DFT results

Q: What does HSE06 + spin-orbit coupling give for holes in rhombohedral AlGeS (space group #166)?
A: The maximum power factor divided by relaxation time at 300 K is 4.4 ×10¹⁰ W/(m K² s), the maximum power factor divided by relaxation time at 600 K is 13 ×10¹⁰ W/(m K² s) and the maximum power factor divided by relaxation time at 900 K is 24 ×10¹⁰ W/(m K² s).

Task: estimate the r2SCAN with HSE06 band edges result for Pd5In3 on GaN(0001) (remark: this method failed its lab check).
Answer: electron injection barrier 1.08 eV and hole injection barrier 2.07 eV

Task: estimate the WC result for tetragonal Rh₂MoMg (space group #123).
Answer: near-Fermi-level density of states (DOS, window half-width ≈ 0.2 eV) 0.706 states/eV per atom

Q: What does RPBE give for RbTbSe2 (space group R-3m) (remark: 4f levels left out)?
A: The calculated bandgap energy is 2.12 eV.

Task: estimate the r2SCAN+U+rVV10 result for monoclinic MnMg₂NaBr₈ (space group #10).
Answer: DOS effective mass md* of the conduction band 12 m₀, 300 K effective density of conduction-band states NC 1.1e+21 cm⁻³, energy separation to the next conduction band of the same spin 2.78 eV, hole effective mass mh* 2.0 m₀, hole DOS effective mass 2.2 m₀ and NV (300 K) 8e+19 cm⁻³

Task: estimate the r2SCAN meta-GGA result for orthorhombic Sc₄TeSe₃ (space group #47).
Answer: density of states at the Fermi energy including spin-orbit interaction 0.61 per eV per atom

Task: estimate the r2SCAN with HSE06 band edges result for interstitial H in YAgMgF6 (space group P42nm) (in the growth that favours it most).
Answer: defect formation energy at the valence band maximum (q = +1) -0.31 eV, defect formation energy at the valence band maximum (q = 0) 2.98 eV and defect formation energy at the valence band maximum (q = -1) 5.20 eV

Q: What does r2SCAN meta-GGA give for monoclinic Mg₁₁Cu₂O₁₃ (space group #12)?
A: The u_rms(O) along a at 298 K is 0.066 Å, the rms displacement of O along the b axis at 298 K is 0.065 Å and the u_rms of O along c at 298 K is 0.067 Å.

Task: estimate the optB88-vdW result for monoclinic Al₂In₃Sb₃As₂ (space group #8) (-1% biaxial strain in the (001) plane) (remark: doubtful: the gap is so narrow that the bands may be crossed or inverted).
Answer: calculated bandgap energy 0.12 eV

Q: What does r2SCAN meta-GGA give for the hexagonal In₂CaP₂ (101̄1) surface (space group #194) (terminated by half a plane of CaIn₂ over In, from the bulk band edges)?
A: The valence band maximum below the vacuum level is 2.94 eV.

Q: What does HSE06 hybrid DFT give for a random mixed crystal of GeSnSe (Ge content 10.4%) (space group #62)?
A: The band gap to the lowest conduction state at the zone centre (Γ) is 1.27 eV, the energy of the lowest conduction band near the k-point (0, 0.43, 0.1) above the valence-band top is 1.33 eV, the energy of the lowest conduction band near the k-point (0, 0.31, 0.23) above the valence-band top is 1.36 eV and the energy of the lowest conduction band near the k-point (0, 0, 0.16) above the valence-band top is 1.39 eV.

Q: What does GW (G0W0 from r2SCAN) give for tetragonal LiKTe (space group #129)?
A: The calculated bandgap energy is 4.30 eV.

Q: What does r2SCAN+rVV10 give for defect chalcopyrite Ga₂CdTe₄ (at 300 K)?
A: The κL is 3.5 W/mK, the lattice thermal conductivity κ_pure of isotopically pure material is 3.5 W/mK, the lattice contribution to the thermal conductivity with 100 nm grains is 1.9 W/mK, the lattice thermal diffusivity (D_lat) is 2.8 mm²/s, the constant-volume volumetric heat capacity ρc_v is 1.25 MJ/(m³ K) and the anharmonic phonon line width in % of frequency (heat-capacity-weighted average) is 1.0.

Q: What does r2SCAN+rVV10 give for monoclinic YHoK₂Te₄ (space group #10)?
A: The electron effective mass in a direction tilted 3 degrees from the perpendicular to the ab plane is 0.76 m₀ and the effective mass of electrons in the plane perpendicular to that direction is 0.44 m₀.

Q: What does DD-RSH-CAM give for N vacancy in C15H15NO8 (space group P-1)?
A: The (-1/0) level relative to the valence band maximum is 4.53 eV and the (-1/0) level's depth below the conduction band minimum is 0.83 eV.

Task: estimate the r2SCAN meta-GGA result for tetragonal Sn₂Rh₂Ba (space group #129).
Answer: plasma frequency 3.37 eV, root-mean-square Fermi velocity 3.96 ×10⁵ m/s, ρλ 18.7 ×10⁻¹⁶ Ω m², smallest principal plasma frequency 1.75 eV, largest principal plasma frequency 3.94 eV and best-axis ρλ 13.5 ×10⁻¹⁶ Ω m²